Calculated properties

At the HSE06+D3 level, C6Br4O6Ru2 (C2/m, #12) shows a shortest distance from Br to its first shell of neighbours of 2.547 Å and a longest distance from Br to its first shell of neighbours of 2.577 Å.